DFT results

At the r2SCAN+U level, the (001) face of BaCo3O6 (barium cobalt oxide) (C2/m, monoclinic) (terminated by a half layer of Ba over 3 O) shows a calculated E_g(surface) of 1.17 eV.